Computed values

## WTi3S4Se4 (R3m, No. 160)
r²SCAN results
volume of the unit cell (hexagonal axes): 745.4 Å³
number of formula units Z: 3